Computed values

Within DFT (r2SCAN), Ga21Ni10Yb4 [C2/m] is found to have an average Bader volume per Yb atom of 14.7 Å³, an average Bader volume per Ni atom of 14.2 Å³ and an average Bader volume per Ga atom of 15.4 Å³.

Within hybrid DFT (HSE06), a (010)-oriented La5O2NS4 surface [C2/m] (terminated by La5O2NS4 over La5O2NS4, from the bulk band edges) is found to have an E_vac − E_VBM of 4.43 eV.

Within r²SCAN+rVV10, Pt2CuSe4 [P2/m] is found to have an E_f of -0.37 eV atom⁻¹.

The (120) surface of Ca5Al2Bi6 [Pbam] (ending in CaBi over 2 Bi) was studied in r²SCAN+rVV10, where its WF equals 4.23 eV.

Within r²SCAN+rVV10, SnSb2S2Te2 [R3m] is found to have an E_f of -0.25 eV atom⁻¹.

Within DFT (r2SCAN), ZrNbNiP [P21/m] is found to have a CIE L* of 75, an a* value of 0.00, a b* of 1 and a chroma C* of 1.

Within r²SCAN with HSE06 band edges, Ni on Sn's site in rutile SnO2 [P42/mnm] is found to have an emission linewidth at 300 K for hole capture by the -1 charge state of 0.52 eV.

Within HSE06 with spin–orbit coupling, free holes in GaMg2AgTe4 [I-42m] is found to have a thermopower at 600 K for a doping level of 1e+18 cm⁻³ of 592 uV/K, a thermopower at 600 K for a doping level of 1e+19 cm⁻³ of 396 uV/K, a thermopower at 600 K for a doping level of 1e+20 cm⁻³ of 213 uV/K and a thermopower at 600 K for a doping level of 1e+21 cm⁻³ of 76 uV/K.